Computed values

Calculations on tetragonal MnNi₂F₆ in No. 136 with r²SCAN+U yield a mass density of 4.49 g cm⁻³ and an energy relative to the most stable decomposition products of 4 meV atom⁻¹.
Calculations on tetragonal V₇TiBa₂₄O₄₀ in No. 119 with r²SCAN+U yield a mass density of 5.73 g cm⁻³ and an energy relative to the most stable decomposition products of 3 meV atom⁻¹.
Calculations on tetragonal Al₈Fe₄Ac in No. 139 with r²SCAN yield a mass density of 5.42 g cm⁻³, an energy relative to the most stable decomposition products of 29 meV atom⁻¹, a cohesion energy of 4.20 eV per atom and a density of states at the Fermi energy of 0.44 per eV per atom.
Calculations on iron-niobium-gallium-boron glass (56 at.% Fe, 20 at.% Nb, 11 at.% Ga and 13 at.% B) with r²SCAN (remark: a learned potential made the glass) yield a ρ of 7.77 g cm⁻³.
With r²SCAN, we obtain for monoclinic InSbS₄ in No. 10 a mass density of 4.14 g cm⁻³, an energy relative to the most stable decomposition products of 71 meV atom⁻¹ and a cohesion energy of 3.18 eV per atom.
With r²SCAN+rVV10, we obtain for double perovskite MgPb₂TeO₆ in No. 148 a mass density of 8.73 g cm⁻³, an energy relative to the most stable decomposition products of -16 meV atom⁻¹ and a cohesion energy of 4.44 eV per atom.
Calculations on triclinic CuSrAsF₇ in No. 2 with r²SCAN yield a mass density of 4.28 g cm⁻³, an energy relative to the most stable decomposition products of 54 meV atom⁻¹ and a cohesion energy of 4.16 eV per atom.
With r²SCAN, we obtain for iron-silicon-boron glass (67 at.% Fe, 9 at.% Si and 24 at.% B) (remark: a learned potential made the glass) a ρ of 6.92 g cm⁻³.
Calculations on hexagonal WHgSe₂ in No. 194 with r²SCAN+rVV10 yield a mass density of 10.00 g cm⁻³, an energy relative to the most stable decomposition products of 26 meV atom⁻¹ and a cohesion energy of 4.07 eV per atom.
With r²SCAN+rVV10, we obtain for amorphous silicon-selenium (48 at.% Si and 52 at.% Se) (remark: a learned potential made the glass) a ρ of 3.233 g cm⁻³, a Young's modulus of 29.018 GPa, an average coordination number Z of 2.960, a mean bond length ⟨d⟩ of 2.317 Å and a per-atom formation energy of -0.259 eV per atom.
With r²SCAN, we obtain for tetragonal MnHg₇Cu₈Ag₈Ge₈S₃₂ in No. 82 a mass density of 5.41 g cm⁻³, an energy relative to the most stable decomposition products of 8 meV atom⁻¹ and a cohesion energy of 3.27 eV per atom.
Calculations on amorphous Zr58Hf27La15 oxynitride with 28% N with r²SCAN+rVV10 (remark: a learned potential made the glass) yield a ρ of 6.81 g cm⁻³.
Calculations on orthorhombic WSnRaO₆ in No. 63 with r²SCAN yield a mass density of 7.12 g cm⁻³, an energy relative to the most stable decomposition products of 113 meV atom⁻¹ and a cohesion energy of 5.70 eV per atom.
Calculations on nickel-titanium-zirconium-boron glass (71 at.% Ni, 12 at.% Ti, 5 at.% Zr and 12 at.% B) with r²SCAN (remark: a learned potential made the glass) yield a ρ of 7.955 g cm⁻³ and a per-atom formation energy of -0.247 eV per atom.
With r²SCAN, we obtain for tetragonal LaTlF₄ in No. 123 a mass density of 6.335 g cm⁻³, a mean nearest-neighbour (NN) spacing of 2.503 Å, a unit-cell parameter a of 4.089 Å, a c lattice constant of 6.575 Å and a ⟨dNN⟩ (Tl site, 8-fold coordination) of 2.832 Å.
With r²SCAN, we obtain for tetragonal Al₅Co₄Fe in No. 123 a mass density of 6.10 g cm⁻³, an energy relative to the most stable decomposition products of 7 meV atom⁻¹, a cohesion energy of 4.62 eV per atom and a density of states at the Fermi energy of 0.20 per eV per atom.
With r²SCAN, we obtain for amorphous Ni44Pt31B18P7 (remark: a learned potential made the glass) a ρ of 12.8 g cm⁻³.
With r²SCAN, we obtain for monoclinic WBO₃ in No. 15 a mass density of 9.36 g cm⁻³, an energy relative to the most stable decomposition products of 113 meV atom⁻¹, a cohesion energy of 6.64 eV per atom and a density of states at the Fermi energy of 0.07 per eV per atom.
With r²SCAN, we obtain for cubic PtFeSb₆ in No. 201 a mass density of 8.28 g cm⁻³, an energy relative to the most stable decomposition products of -16 meV atom⁻¹ and a cohesion energy of 3.42 eV per atom.
With r²SCAN, we obtain for tetragonal IrCoLa₂Ge₂ in No. 115 a mass density of 8.606 g cm⁻³, a mean nearest-neighbour (NN) spacing of 2.692 Å, an avg. distance from Co to its 4 NNs of 2.508 Å and an avg. distance from Ir to its 4 NNs of 2.508 Å.
With r²SCAN, we obtain for SrNi2Al5 in Immm a mass density of 4.06 g cm⁻³, an energy relative to the most stable decomposition products of 2 meV atom⁻¹, a cohesion energy of 4.14 eV per atom and a density of states at the Fermi energy of 0.31 per eV per atom.
With r²SCAN+U, we obtain for tetragonal VTaAlO₆ in No. 102 a mass density of 6.48 g cm⁻³.
Calculations on monoclinic Ga₂C in No. 5 with r²SCAN+rVV10 yield a mass density of 5.41 g cm⁻³, an energy relative to the most stable decomposition products of 30 meV atom⁻¹, a cohesion energy of 4.56 eV per atom and a density of states at the Fermi energy of 0.12 per eV per atom.
Calculations on amorphous germanium-tellurium-selenium (13 at.% Ge, 22 at.% Te and 65 at.% Se) with r²SCAN+rVV10 (remark: a learned potential made the glass) yield a ρ of 4.58 g cm⁻³.